Calculated properties

CdSiN2 (space group Pna2_1) | HSE06+D3 | total magnetic moment 0.00 μB per formula unit
Y5In3S (space group P63/mcm) | DFT (r2SCAN) | magnetic moment 0.87 μB/formula unit
CoNaAsCl6 (space group P312) | r2SCAN+U | total spin moment 0.00 μB per formula unit
Mn3K2S4 (space group Cm) | DFT (r2SCAN) | magnetic moment 0.00 μB/formula unit
AlAsO4 (space group Pnc2) | DFT (r2SCAN) | net magnetic moment 0.00 μB per formula unit
PdFeSbO5 (space group P2_1/c) | r2SCAN+U+rVV10 | total magnetic moment 0.00 μB per formula unit
Cu2BaO3 (space group Cmmm) | DFT (r2SCAN) | net magnetic moment 0.00 μB/formula unit
Ag2CuSbS4 (space group I-42m) | r2SCAN+rVV10 | total magnetic moment per formula unit 0.00 μB
TiYBSe (space group P6_3mc) | DFT (PBE) | total magnetic moment per formula unit 0.00 μB
Fe2S3 (space group Cc) | DFT (r2SCAN) | magnetic moment 0.00 μB per formula unit
RhS2O6F2 (space group P-1) | r2SCAN+rVV10 | total magnetic moment 0.00 μB per formula unit
SiSe3 (space group Cmcm) | r2SCAN+rVV10 | magnetic moment 0.00 μB per formula unit
T′-phase CuNd2O4 | DFT (PBE) (remark: 4f moments left out) | magnetic moment per formula unit 0.00 μB
stannite-type ZnCu2GeSe4 | DFT (r2SCAN) | magnetic moment 0.00 μB/formula unit
NbVO4 (space group C2/m) | MVS (remark: other calculations of this phase find no net moment) | magnetic moment 2.00 μB per formula unit
Fe3Sc2Si (space group P6_3/mmc) | DFT (r2SCAN) | total magnetic moment per formula unit 0.00 μB
Ti5Sc3Mg4S16 (space group R-3m) | DFT (r2SCAN) (remark: the magnetic order is undecided) | magnetic moment per formula unit 5.00 μB
SeO2 (space group P4_12_12) | r2SCAN+rVV10 | total magnetic moment 0.00 μB/formula unit
Cs2AgSbCl6 (space group R-3m) | r2SCAN+rVV10 | total magnetic moment per formula unit 0.00 μB
HfSrAs2 (space group R-3m) | r2SCAN+rVV10 | total magnetic moment per formula unit 0.00 μB
WTiY2O8 (space group C2) | DFT (r2SCAN) | total magnetic moment 0.00 μB per formula unit
ZnAg6Mg3 (space group P2_1/m) | DFT (r2SCAN) | total magnetic moment per formula unit 0.00 μB
RuFr2O2F4 (space group C2/m) | DFT (r2SCAN) | net magnetic moment 0.00 μB/formula unit
CrNi5 (space group P4/mmm) | PBEsol+SOC (remark: another spin order may be lower) | total magnetic moment per formula unit 2.04 μB
NiCsF6 (space group R-3) | r2SCAN+U | total magnetic moment 1.00 μB/formula unit
BiIn5Ca2 (space group P4/mmm) | DFT (r2SCAN) | net magnetic moment 0.00 μB per formula unit
AlGa2Sc6 (space group P-62m) | DFT (r2SCAN) | magnetic moment 3.26 μB/formula unit
InAgBa6N2 (space group Cm) | DFT (r2SCAN) | net magnetic moment 0.74 μB per formula unit
In3Se4 (space group P-3m1) | r2SCAN+rVV10 | magnetic moment 0.00 μB/formula unit
MnYC (space group Pnma) | DFT (PBEsol) | magnetic moment 0.00 μB/formula unit
GaRuCu2 (space group P4/mmm) | DFT (r2SCAN) | net magnetic moment 0.83 μB per formula unit
Mo4NbN3 (space group C2/m) | DFT (r2SCAN) | net magnetic moment 0.00 μB/formula unit